Calculated properties

r2SCAN+rVV10 gives Tl3LaY2S6 (C2/m) a hole effective mass perpendicular to the ab plane of 0.23 mₑ, an effective hole mass parallel to a of 0.60 mₑ and a hole effective mass along [010] of 0.60 mₑ.
r2SCAN gives RhSrTeO6 (P312, No. 149) a mh (∥ ab) of 2.8 mₑ and a m*h,∥c of 3.9 mₑ.
r2SCAN+rVV10 gives C12H19BiCl2N2 (P-1, No. 2) an effective mass of holes in a direction inclined at 24° to [1−11] of 5.0 mₑ, an effective mass of holes in a direction inclined at 6° to [11−1] of 5.9 mₑ and an effective mass of holes in a direction inclined at 10° to [011] of 36 mₑ.
r2SCAN+rVV10 predicts that Nb3SI3Br3Cl (P3m1, No. 156) has a mh (∥ ab) of 5.8 mₑ and a m*h,∥c of 10 mₑ.
r2SCAN+rVV10 predicts that CdNa2Br4 (Cmmm, No. 65) has a m*h,∥c of 2.0 mₑ, an effective hole mass parallel to a of 3.6 mₑ and a hole effective mass along [010] of 4.2 mₑ.
r2SCAN gives Ag3SF (P21/c, No. 14) a hole effective mass mh* at 9° from the (001) normal of 0.56 mₑ, a hole effective mass along [010] of 1.3 mₑ and an effective mass of holes at 9° to the a-axis of 2.8 mₑ.
r2SCAN gives CdNa2F4 (Pbam, No. 55) a hole effective mass along [010] of 4.1 mₑ, a m*h,∥c of 7.3 mₑ and an effective hole mass parallel to a of 17 mₑ.
r2SCAN predicts that Na5Dy4Si4O16F (I-4) has a mh (∥ ab) of 19 mₑ and a m*h,∥c of 4.6 mₑ.